Simulation summary

crystal	symmetry	functional	result
trigonal Au2In6Pb	No. 164	DFT-PBEsol	cell volume V (18 atoms) 464.3 Å³
trigonal AsGaInSb	No. 156	SCAN+rVV10	cell volume V 113.4 Å³; number of formula units Z 1
B1 sodium fluoride	-	PBE+D3(BJ)	cell volume V 98.00 Å³; number of atoms in the cell 8; volume per atom 12.25 Å³
monoclinic Cu2PbTe3	No. 8	DFT-r2SCAN	cell volume V (12 atoms) 357.3 Å³; volume per atom 29.78 Å³
MgNb2O4	Pbcn	DFT-r2SCAN	cell volume V (Z = 4) 312.2 Å³
triclinic C16H20CuN4O6	No. 2	r2SCAN+rVV10	cell volume V (Z = 1) 417.8 Å³
Hf2ZrNbO8	P-4m2	DFT-PBE	cell volume V 134.2 Å³; number of formula units Z 1
V2AlC MAX phase	P63/mmc	PET-MAD-S 1.6 (machine-learned potential)	cell volume V 94.66 Å³; number of formula units Z 2
Mg3Cu3As4	P-43m	AM05	cell volume V (10 atoms) 195.8 Å³
tetragonal FeHf4Ir3	No. 139	DFT-PBEsol	cell volume V (16 atoms) 267.7 Å³
orthorhombic C5Ta3V2	No. 71	DFT-PBEsol	cell volume V 203.6 Å³; number of atoms in the cell 20
rock-salt SrSe	Fm-3m	SevenNet-l3i5 (machine-learned potential)	cell volume V 250.1 Å³; number of atoms in the cell 8
full-Heusler Co2GeMn	-	DFT-r2SCAN	cell volume V 183.8 Å³; number of formula units Z 4; volume per atom 11.49 Å³
orthorhombic CaGe	No. 63	DFT-r2SCAN	cell volume V 197.0 Å³; number of formula units Z 4
monoclinic Mg31P32Ru32Si	No. 8	DFT-PBEsol	cell volume V (Z = 2) 2771 Å³
wurtzite boron monophosphide	-	DFT-r2SCAN	cell volume V (Z = 2) 46.69 Å³; volume per atom 11.67 Å³